Computed values

AgCuSrZn in R3m, No. 160 by DFT (r2SCAN) → unit cell volume (hexagonal axes, Z = 3) 269.4 Å³
GaNbO$_4$ in C2/m, No. 12 by PET-MAD-S 1.6 (machine-learned potential) → unit cell volume (Z = 4) 299.1 Å³
BaO$_6$SrTaZr in P4$_2$/mmc, No. 131 by SevenNet-0 (machine-learned potential) → cell volume 288.6 Å³, number of formula units Z 2, volume per atom 14.43 Å³
Li3PSe4 in I-42m by PET-OMAD-S (machine-learned potential) → unit cell volume 358.9 Å³, number of formula units Z 2
Co$_2$GeMo$_2$Si$_3$ in P4mm, No. 99 by PET-OMat-S (machine-learned potential) → volume of the conventional unit cell 102.9 Å³, number of formula units Z 1, volume per atom 12.87 Å³
Ni$_3$Re$_2$Si in P6$_3$/mmc, No. 194 by DFT (r2SCAN) → volume of the unit cell 138.8 Å³, number of formula units Z 2
FeNb$_8$Rh$_{23}$ in P4/mmm, No. 123 by DFT-PBEsol → cell volume 452.8 Å³, number of atoms in the cell 32
Bi$_2$IrSc$_4$ in I4/mcm, No. 140 by DFT-PBEsol → volume of the conventional unit cell (28 atoms) 661.6 Å³
ordered Zn$_{0.8}$Hg$_{0.2}$Te in R3m, No. 160 by Stillinger-Weber (force field) → unit cell volume (hexagonal axes) 881.2 Å³, number of atoms in the cell 30, volume per atom 29.37 Å³
K$_2$Na$_2$PoTe in P4/nmm, No. 129 by PET-MAD-S 1.6+D3(BJ) (machine-learned potential) → unit cell volume 413.2 Å³, number of atoms in the cell 12
SrCu in Pm-3m by r²SCAN+rVV10 → cell volume V (Z = 1) 51.64 Å³
In$_2$N$_3$Sc in P$\bar{3}$m1, No. 164 by SevenNet-0 (machine-learned potential) → cell volume V 75.41 Å³, number of formula units Z 1
Rh$_3$Ru$_4$Sc$_8$ in Pm$\bar{3}$m, No. 221 by DFT (r2SCAN) → cell volume (Z = 1) 260.1 Å³
Ga8N in I4/mmm by DFT-PBEsol → volume of the conventional unit cell 296.7 Å³, number of atoms in the cell 18
LaLi$_6$Sc in P4/mmm, No. 123 by PET-OMAD-S (machine-learned potential) (remark: doubtful: it relaxed to a cell whose proportions differ from the given one's by over 8%) → unit cell volume (Z = 1) 184.4 Å³
ordered NbSe$_{0.5}$S$_{0.5}$ in Cm, No. 8 by SevenNet-l3i5 (machine-learned potential) → unit cell volume 553.9 Å³, number of atoms in the cell 32